DFT results

Task: estimate the DFT-r2SCAN result for Ba2CeTcO6 (space group Fm-3m).
Answer: magnitude of the Tc quadrupole coupling constant 0.288 MHz, highest Tc NQR frequency 0.048 MHz, principal component of the electric field gradient at the oxygen site 2.85 ×10²¹ V/m², EFG asymmetry parameter η at the O site 0.07, magnitude of the O quadrupole coupling constant 1.76 MHz and highest O NQR frequency 0.529 MHz

Q: What does DFT-r2SCAN give for Cd2AgMg (space group Pmmn)?
A: The Fermi-level density of states is 0.26 per eV per atom.

Task: estimate the HSE06 + SOC result for free carriers (electrons) in strontium metaniobate (SrNb2O6) (space group C2/m).
Answer: Seebeck coefficient at 300 K and a carrier concentration of 1e+18 cm⁻³ -558 uV/K, Seebeck coefficient at 300 K and a carrier concentration of 1e+19 cm⁻³ -361 uV/K, Seebeck coefficient at 300 K and a carrier concentration of 1e+20 cm⁻³ -175 uV/K and Seebeck coefficient at 300 K and a carrier concentration of 1e+21 cm⁻³ -56 uV/K

Q: What does DFT-r2SCAN give for Sn2CaBaO6 (space group Pmn2_1)?
A: The frequency of the strongest IR mode is 276 1/cm, the infrared intensity I_IR of the strongest IR-active phonon is 1003 km/mol, the sum of IR intensities is 7736 km/mol and the highest polar LO phonon frequency is 743 1/cm.

Q: What does r2SCAN shifted to the HSE06 gap give for Y2Ba2O5 (space group P4/mmm)?
A: The n_⊥c (λ = 589 nm) is 1.95 and the refractive index n in the crystallographic c direction at λ = 589 nm is 2.00.

Task: estimate the r2SCAN+rVV10 result for a (211) slab of cubic boron arsenide (space group F-43m) (remark: may be polar).
Answer: surface energy per unit area 2.12 J/m^2

Task: estimate the r2SCAN+rVV10 result for Zn2LaSrSi2 (space group Pmma).
Answer: calculated band gap 0.00 eV

Q: What does r2SCAN + SOC give for Ni2CoMg3 (space group Fd-3m)?
A: The m_orb(Co) for M ∥ a is 0.090 μB and the m_orb(Ni) for M ∥ a is 0.032 μB.

Q: What does r2SCAN with HSE06 band edges give for the point defect C(N) in Ag3NSeO3 (space group R3c) (equilibrated with the crystal's decomposition phases)?
A: The formation energy in the 0 charge state with the Fermi level at the valence band maximum is 4.14 eV and the formation energy in the -1 charge state with the Fermi level at the valence band maximum is 5.38 eV.

Task: estimate the TPSSh result for SnTiZrS6 (space group P3m1).
Answer: calculated minimum direct band gap 1.188 eV

Q: What does DFT-r2SCAN give for Ga3CuBa (space group I4mm)?
A: The atomic volume is 21.3 Å3/atom.

Q: What does DFT-r2SCAN give for SnFe3 (space group Pmmn)?
A: The net spin moment μ_S from a spin-orbit calculation is 8.01 μB per formula unit.

Q: What does DFT-r2SCAN give for Pd2Sc3Y2 (space group C2/m)?
A: The calculated band gap is 0.00 eV.

Q: What does DFT-HSE06 give for Pt5NiRh4 (space group P3m1) (remark: doubtful: it includes the strain energy of another functional's geometry)?
A: The formation energy per atom is -0.10 eV atom⁻¹.

Task: estimate the DFT-r2SCAN result for trigonal silver fulminate (AgCNO) (space group R-3).
Answer: principal component of the electric field gradient at the silver site -17.9 ×10²¹ V/m², EFG asymmetry parameter η at the Ag site 0.20, principal component of the electric field gradient at the carbon site -1.38 ×10²¹ V/m², EFG asymmetry parameter η at the C site 0.57, principal component of the electric field gradient at the oxygen site 22.9 ×10²¹ V/m² and EFG asymmetry parameter η at the O site 0.08

Task: estimate the r2SCAN + SOC result for CoMn2Ti2S8 (space group C2/m).
Answer: Co orbital moment for magnetization along the b axis 0.056 μB

Q: What does HSE06 + SOC give for ZnS/AlP on a (110) ZnS substrate (remark: this method failed a lab check: barrier for electrons)?
A: The electron barrier from ZnS into AlP is -0.581 eV.

Experiment gives Ga8O18B4 (C2/m) a band gap of 4.46 eV (powder, hydrothermal synthesis).
Q: What does DD-r2SCANH with spin-orbit coupling give for Ga8O18B4 (space group Cm)?
A: The calculated band gap is 6.76 eV.

Task: estimate the r2SCAN+rVV10 result for Cu3SiTe (space group P2_13).
Answer: magnetic moment 0.00 μ_B/atom

Task: estimate the r2SCAN+rVV10 shifted to the HSE06 gap result for Bi2Na2K3Cs (space group P3m1).
Answer: n_⊥c (λ = 589 nm) 3.19 and refractive index n in the crystallographic c direction at λ = 589 nm 3.06

Task: estimate the r2SCAN+rVV10 result for EuPSe3 (space group P2_1/c).
Answer: rms displacement of Eu along the a axis at 298 K 0.129 Å, root-mean-square displacement of europium atoms along b at 298 K 0.114 Å, rms thermal displacement of Eu atoms parallel to c at 298 K 0.115 Å, rms displacement of P along the a axis at 298 K 0.102 Å, root-mean-square displacement of phosphorus atoms along b at 298 K 0.099 Å and rms thermal displacement of P atoms parallel to c at 298 K 0.099 Å

Task: estimate the r2SCAN+rVV10 shifted to the HSE06 gap result for Ga2SbOCl7 (space group P2_1/m).
Answer: direct-transition absorption onset at α = 1 × 10⁴ cm⁻¹ 5.04 eV, calculated onset energy in excess of the band gap E_g 0.04 eV, direct-transition absorption onset at α = 10 × 10⁴ cm⁻¹ 5.08 eV, 589 nm absorption coefficient due to k-conserving transitions 0.00 per μm and η_max of an ideal 0.5 μm thick solar cell (direct transitions only) 0.0 %

Q: What does DFT-r2SCAN give for TiSrH5 (space group Pnma)?
A: The elastic tensor component C11 is 67.6 GPa, the elastic tensor component C12 is 24.2 GPa, the elastic tensor component C13 is 35.0 GPa, the elastic tensor component C22 is 90.6 GPa, the elastic tensor component C23 is 29.3 GPa and the elastic tensor component C33 is 108 GPa.

Q: What does DFT-r2SCAN give for Ni8La3Ca (space group R3m)?
A: The formation energy per atom is -0.23 eV atom⁻¹.

Q: What does r2SCAN shifted to the HSE06 gap give for PaLi2Cl6 (space group P4_2/mnm)?
A: The n_⊥c (λ = 589 nm) is 1.72 and the refractive index n in the crystallographic c direction at λ = 589 nm is 1.75.

Q: What does DFT-r2SCAN give for HfPtNiZn (space group F-43m)?
A: The formation energy per atom is -0.68 eV atom⁻¹.

Task: estimate the r2SCAN + SOC result for p-type carriers in Y7LaO12 (space group I2_12_12_1).
Answer: Seebeck coefficient at 300 K and a carrier concentration of 1e+18 cm⁻³ 674 uV/K, Seebeck coefficient at 300 K and a carrier concentration of 1e+19 cm⁻³ 476 uV/K, Seebeck coefficient at 300 K and a carrier concentration of 1e+20 cm⁻³ 278 uV/K and Seebeck coefficient at 300 K and a carrier concentration of 1e+21 cm⁻³ 82 uV/K

Task: estimate the r2SCAN+rVV10 result for As2TeSe2 (space group C2/m).
Answer: d_NN(As–Se) 2.42 Å and d_NN(As–Te) 2.69 Å

Task: estimate the DFT-r2SCAN result for FePt3Sb8 (space group P2/m).
Answer: magnitude of the Fe spin magnetic moment with spin-orbit coupling 1.64 μB

Task: estimate the DFT-r2SCAN result for Sc4CuAl (space group Cm).
Answer: resistivity × MFP, worst axis 64.2 ×10⁻¹⁶ Ω m² and current spin polarization -4 %

Q: What does CHGNet 0.3.0 (machine-learned potential) give for ZnCuNiY (space group R3m)?
A: The atomic volume is 17.1 Å3/atom.

Q: What does PET-OMAD-S (machine-learned potential) give for PtSTe (space group F-43m)?
A: The atomic volume is 24.6 Å3/atom.